Simulation summary

InS₉ [No. 148]
functional: HSE06
conventional cell volume (hexagonal axes): 1493 Å³
number of atoms in the cell: 60
volume per atom: 24.89 Å³

GaB5N4P2 [Amm2]
functional: GFN1-xTB (tight binding)
conventional cell volume (Z = 2): 290.1 Å³
volume per atom: 12.09 Å³

AlSc₂Cu₃O₆ [No. 12]
functional: PET-MAD-S 1.6 (machine-learned potential)
conventional cell volume (24 atoms): 282.4 Å³
volume per atom: 11.77 Å³

Sn₃CuNi [No. 156]
functional: BLYP
conventional cell volume (Z = 1): 113.6 Å³

TlSb₂O₄Br [No. 123]
functional: HSE06
conventional cell volume (8 atoms): 129.7 Å³
volume per atom: 16.21 Å³

Zr2Ru6C [Fm-3m]
functional: r²SCAN
conventional cell volume: 511.3 Å³
number of formula units Z: 4
volume per atom: 14.20 Å³

Ga₂AuCu₃Ca₄ [No. 8]
functional: BEEF-vdW
conventional cell volume: 446.5 Å³
number of atoms in the cell: 20
volume per atom: 22.32 Å³

CdMgF₄ [No. 65]
functional: PBE
conventional cell volume: 163.9 Å³
number of formula units Z: 2